orthorhombic CrMnP<sub>2</sub> in Pmc2<sub>1</sub> / DFT-r2SCAN / largest spin moment within a sphere 3.00 μB / mean spin splitting in the top 1 eV of filled states 0.083 eV / mean spin splitting in the bottom 1 eV of empty states 0.052 eV / largest spin polarisation of a current 20 % / best other order less best altermagnet 13 meV per magnetic atom
LaFe2Ga2C in P4/mmm / DFT-r2SCAN / largest spin moment within a sphere 2.11 μB / best other order less best altermagnet -69 meV per magnetic atom
AgSbAsO6 in C2/c / DFT-r2SCAN / largest spin moment within a sphere 0.47 μB / mean spin splitting in the top 1 eV of filled states 0.045 eV / mean spin splitting in the bottom 1 eV of empty states 0.077 eV / best other order less best altermagnet -5.2 meV per magnetic atom
KAgMoBr6 in C2/c / r2SCAN+U+rVV10 / largest spin moment within a sphere 2.24 μB
trigonal PbRhTeO<sub>6</sub> in P-31c / DFT-r2SCAN / largest spin moment within a sphere 0.46 μB
tetragonal Y<sub>2</sub>MnCu<sub>3</sub>Ga<sub>4</sub> in P-4m2 / DFT-r2SCAN / largest spin moment within a sphere 3.69 μB
Na2AgOsCl8 in P2/m / r2SCAN+rVV10 / largest spin moment within a sphere 1.37 μB
cubic TaFeCoIn in F-43m / DFT-r2SCAN / largest spin moment within a sphere 1.94 μB